First-principles data

With PET-MAD, harmonic, on a structure that the potential relaxed and DFT didn't, we obtain for CuNbO$_{4}$ (P2$_{1}$/m, no. 11) a ratio of the lowest phonon gap's upper edge to its lower (1 if there is no gap) by a learned potential of 1.05, a zero-point energy by a learned potential of 72.7 meV per atom and a vibrational entropy at 298 K by a learned potential of 108.0 J/(mol K).
Calculations on BaZn4O5 (Pmn21) with PET-MAD, harmonic, on a structure that the potential relaxed and DFT didn't yield a ratio of the lowest phonon gap's upper edge to its lower (1 if there is no gap) by a learned potential of 1.08, a zero-point energy by a learned potential of 53.8 meV per atom and a vibrational entropy at 298 K by a learned potential of 241 J/(mol K).